Calculated properties

Q: What does DFT (r2SCAN) give for RbRaF6 [Pm-3] (-1% uniaxial strain parallel to [001])?
A: The near-Fermi-level density of states (DOS, window half-width ≈ 0.2 eV) is 1.342 states/eV per atom, the strain energy per atom is 0.102 meV/atom and the uniaxial stress σ (positive in tension) is -0.239 GPa.

Task: estimate the hybrid DFT (HSE06) result for BaPdGe3 [I4mm] (external pressure of 1 GPa).
Answer: near-Fermi-level density of states (DOS, window half-width ≈ 0.2 eV) 0.315 states/eV per atom

Task: estimate the DFT (r2SCAN) result for the (110) face of TiTaFeCo [F-43m] (thickness t = 4.2 Å) (remark: doubtful).
Answer: near-Fermi-level density of states (DOS, window half-width ≈ 0.2 eV) 0.883 states/eV per atom, electron spin polarization in an energy window around EF -19.32 % and largest atomic spin magnetic moment 1.541 μ_B

Task: estimate the vdW-DF-cx result for CoNi2InSb [P3m1].
Answer: near-Fermi-level density of states (DOS, window half-width ≈ 0.2 eV) 0.819 states/eV per atom

Task: estimate the hybrid DFT (HSE06) result for TaNbWMo [F-43m] (+0.75% uniaxial strain parallel to [001]).
Answer: near-Fermi-level density of states (DOS, window half-width ≈ 0.2 eV) 0.596 states/eV per atom, average vF 7.810 10⁵ m/s, strain energy per atom 0.514 meV/atom and uniaxial stress σ (positive in tension) 1.452 GPa

Q: What does r²SCAN+rVV10 give for V3NbFe2 [P4/mmm] (remark: doubtful)?
A: The near-Fermi-level density of states (DOS, window half-width ≈ 0.2 eV) is 0.791 states/eV per atom, the electron spin polarization in an energy window around EF is 22.02 % and the largest atomic spin magnetic moment is 2.491 μ_B.

Q: What does DFT (r2SCAN) give for SrIn4Ge3 [P4/mmm]?
A: The near-Fermi-level density of states (DOS, window half-width ≈ 0.2 eV) is 0.422 states/eV per atom.

Task: estimate the r²SCAN+SOC result for TaPdZn2 [P4/mmm].
Answer: near-Fermi-level density of states (DOS, window half-width ≈ 0.2 eV) 0.368 states/eV per atom and average vF 5.647 10⁵ m/s

Task: estimate the HSE12s result for PdCo2PtSn2 [P3m1] (with the lattice vectors of PdCo2PtGe2).
Answer: near-Fermi-level density of states (DOS, window half-width ≈ 0.2 eV) 0.529 states/eV per atom

Task: estimate the SG4 result for NbWB2 [Pmc21].
Answer: near-Fermi-level density of states (DOS, window half-width ≈ 0.2 eV) 0.372 states/eV per atom

Task: estimate the DFT (r2SCAN) result for TiNbC2 [R3m].
Answer: near-Fermi-level density of states (DOS, window half-width ≈ 0.2 eV) 0.465 states/eV per atom and average vF 3.293 10⁵ m/s

Q: What does vdW-DF-cx give for CsCl-type cobalt monosilicide [Pm-3m]?
A: The near-Fermi-level density of states (DOS, window half-width ≈ 0.2 eV) is 0.922 states/eV per atom, the average vF is 2.474 10⁵ m/s, the electron spin polarization in an energy window around EF is -50.53 % and the largest atomic spin magnetic moment is 0.433 μ_B.

Task: estimate the DFT (PBEsol) result for platinum monogermanide (PtGe) [P4/nmm].
Answer: near-Fermi-level density of states (DOS, window half-width ≈ 0.2 eV) 0.158 states/eV per atom, direction-averaged Drude plasma frequency 4.800 eV, ωp (basal plane) 4.841 eV, Drude plasma frequency for light polarized along c 4.716 eV, orientationally averaged ρλ figure of merit 21.31 10⁻¹⁶ Ω m² and basal-plane ρλ 21.50 10⁻¹⁶ Ω m²

Q: What does DFT (PBEsol) give for tetragonal dichromium boride (+1% uniaxial strain parallel to [001])?
A: The near-Fermi-level density of states (DOS, window half-width ≈ 0.2 eV) is 0.857 states/eV per atom, the strain energy per atom is 1.099 meV/atom and the uniaxial stress σ (positive in tension) is 4.077 GPa.

Task: estimate the DFT (PBEsol) result for the (110) face of RuIr4Co3 [P4/mmm] (thickness t = 9.3 Å) (remark: doubtful).
Answer: near-Fermi-level density of states (DOS, window half-width ≈ 0.2 eV) 1.405 states/eV per atom, electron spin polarization in an energy window around EF -10.84 % and largest atomic spin magnetic moment 1.420 μ_B

Q: What does rVV10 give for ZrTi2Se6 [R-3] ((0001) in-plane biaxial strain of +4.5%)?
A: The near-Fermi-level density of states (DOS, window half-width ≈ 0.2 eV) is 0.457 states/eV per atom, the strain energy per atom is 32.10 meV/atom and the half-trace of the in-plane stress tensor (compression negative) is 4.663 GPa.

Task: estimate the r²SCAN+SOC result for ordered GaP0.8As0.2 [R-3m].
Answer: near-Fermi-level density of states (DOS, window half-width ≈ 0.2 eV) 0.457 states/eV per atom

Task: estimate the HSE03 result for the (100) surface of ZrNi5B2 [Immm] (8.4 Å film).
Answer: near-Fermi-level density of states (DOS, window half-width ≈ 0.2 eV) 0.319 states/eV per atom

Task: estimate the WC result for CaPtPb2O6 [Cmmm] (uniaxial [100] strain of +4.5%, laterally clamped) (remark: doubtful: the average over energy may be far from the value at the Fermi level itself, and can even change the other way).
Answer: near-Fermi-level density of states (DOS, window half-width ≈ 0.2 eV) 0.304 states/eV per atom

Q: What does DFT (PBEsol) give for the (010) surface of MgCdTe2 [C2/m] (10.5 Å film) (remark: doubtful)?
A: The near-Fermi-level density of states (DOS, window half-width ≈ 0.2 eV) is 0.265 states/eV per atom.

Task: estimate the HISS result for V3Ru [Fm-3m].
Answer: near-Fermi-level density of states (DOS, window half-width ≈ 0.2 eV) 0.473 states/eV per atom and average vF 5.994 10⁵ m/s

Task: estimate the HISS result for VTa [Cmmm] (on the lattice of VMo).
Answer: near-Fermi-level density of states (DOS, window half-width ≈ 0.2 eV) 1.068 states/eV per atom and average vF 5.292 10⁵ m/s

Q: What does r²SCAN-L give for Zr2SiSb3 [P-4m2]?
A: The near-Fermi-level density of states (DOS, window half-width ≈ 0.2 eV) is 0.309 states/eV per atom.

Q: What does OFR2 give for Ti3RePt2 [P4/mmm]?
A: The near-Fermi-level density of states (DOS, window half-width ≈ 0.2 eV) is 0.900 states/eV per atom.